Calculated properties

According to r²SCAN+rVV10, MnAl$_{2}$Te$_{4}$ (space group I-42m, no. 121) has a net moment of 0.00 μB per atom. At the r2SCAN level, VFeRuSi (space group F-43m, no. 216) shows a net moment of 0.00 μB per atom. According to r2SCAN, Ir$_{2}$Pt$_{6}$BeSi$_{3}$ (space group F-43m, no. 216) has a net moment of 0.00 μB per atom. According to r2SCAN, Co$_{5}$Pt$_{4}$ (space group Cmcm, no. 63) has a net moment of 1.28 μB per atom. At the r2SCAN level, Ba$_{2}$LaPt (space group P4/nmm, no. 129) shows a net moment of 0.03 μB per atom. According to HSE06+D3(BJ), HfPtVS6 (space group P-31m) has a net moment of 0.11 μB per atom. At the vdW-DF-cx level, CaCu5-type LaNi5 (space group P6/mmm) shows a net moment of 0.22 μB per atom. According to r²SCANh, zincblende ScP has a net moment of 0.00 μB per atom. According to RS-DDH, RbOsF6 (space group R-3m) has a net moment of 0.38 μB per atom. At the r²SCAN+rVV10 level, TiTa2Te4Se2 (space group P3m1) shows a net moment of 0.00 μB per atom. At the r2SCAN level, Ta2VCo9 (space group P4/mmm) shows a net moment of 0.46 μB per atom. At the r2SCAN level, β-Mn$_{3}$Al$_{9}$Si shows a net moment of 0.41 μB per atom. According to HSE06, CaFeO$_{2}$ (space group P4/mmm, no. 123) (P = 4 GPa) has a net moment of 1.00 μB per atom. According to r2SCAN, V$_{2}$Co$_{3}$Zn (space group P4/mmm, no. 123) has a net moment of 0.00 μB per atom. At the r2SCAN level, MoIrSi (space group Pnma, no. 62) shows a net moment of 0.00 μB per atom. According to r²SCAN+U, KTi₂F₇ (space group No. 10) has a net moment of 0.00 μB per atom. According to r2SCAN, La$_{5}$ScZn$_{4}$ (space group P4/mmm, no. 123) has a net moment of 0.03 μB per atom. At the WC level, Pt$_{2}$PdNi$_{3}$(11-20) (space group P3m1, no. 156) (4.0 Å thick) shows a net moment of 0.64 μB per atom. According to r²SCAN+D4, NbTeSeI$_{2}$ (space group C2/m, no. 12) has a net moment of 0.00 μB per atom. At the r²SCAN+rVV10 level, Na3Ba2Ir6B6 (space group I4/mmm) shows a net moment of 0.00 μB per atom. At the PBEsol level, L12 PtNi$_{3}$ (space group Pm-3m, no. 221) shows a net moment of 0.59 μB per atom. Experiment gives PtNi3 (Pm-3m) a saturation moment per atom of 0.38 μB (Cu3Au type (L1_2), ordered, annealed, ordered; extrapolated to 0 K). At the PBEsol level, TiAg (space group I4$_{1}$/amd, no. 141) shows a net moment of 0.68 μB per atom. At the r²SCAN+rVV10 level, BaLa2O4 (space group R-3m) shows a net moment of 0.00 μB per atom. At the r2SCAN level, NiInHfS$_{3}$ (space group P-1, no. 2) shows a net moment of 0.17 μB per atom.